First-principles data

With DFT-r2SCAN, we obtain for TiCu$_{4}$Zn [F$\bar{4}$3m, cubic] an imaginary part of the interband dielectric function at 3 eV of 10 and an imaginary part of the interband dielectric function at 5 eV of 7.8.